First-principles data

When C(N) in 6H-boron nitride is calculated with r2SCAN+rVV10, against HSE06's band edges, the E_A − E_V is 1.27 eV and the depth of the deepest C level is 1.27 eV.
We ran MACE-MPA-0 (machine-learned potential) on LaPb₂ (#141) and found that its lowest Γ-point phonon frequency excluding acoustic modes (imaginary reported as negative) is -35.90 cm-1.
We ran hybrid DFT (HSE06) on a (001)-oriented film of ordered Ba₀.₅Sr₀.₅ (thickness ~10 Å, Eu replacing the outermost Sr atoms) and found that its maximum atom-resolved spin moment is 6.788 μB.
When C16H19NO2S (P-1) is calculated with r2SCAN+rVV10, the ⟨q_Bader⟩(C) is -0.01 e, the ⟨q_Bader⟩(H) is 0.06 e, the ⟨q_Bader⟩(O) is -1.39 e, the ⟨q_Bader⟩(N) is -1.40 e and the ⟨q_Bader⟩(S) is 3.12 e.
We ran r2SCAN+U on V₉O₂₂ (#4) and found that its saturation magnetic polarisation J_s is 0.031 T.
When ScZr2Sb2 (P4/mbm) is calculated with DFT (r2SCAN), the Zr NQCC (absolute value) is 25.0 MHz, the highest-frequency Zr NQR line is 7.47 MHz, the main component V_zz of the EFG tensor at Sb is 4.68 ×10²¹ V/m², the Sb-site field-gradient asymmetry parameter is 0.40, the Sb NQCC (absolute value) is 61.4 MHz and the highest-frequency Sb NQR line is 17.9 MHz.
We ran r2SCAN+U on CeIn₂GaBr₆ (#14) and found that its spin splitting between the valence band edges is 0.33 eV and its absolute difference between majority- and minority-spin CBM energies is 0.82 eV.
When Ca₃AlAs₃ (#62) is calculated with hybrid DFT (HSE06), the calculated E_g is 1.35 eV.